First-principles data

Calculations on HfWGa (Imma) with PBEsol yield a conventional cell volume (12 atoms) of 204.4 Å³. With r2SCAN, we obtain for Ta3FePd (Cmme) a cell volume V (Z = 8) of 646.7 Å³.